Computed values

WFe4Pt5 (space group P4/mmm)
functional: DFT (r2SCAN)
ρλ along the worst axis: 42.2 ×10⁻¹⁶ Ω m²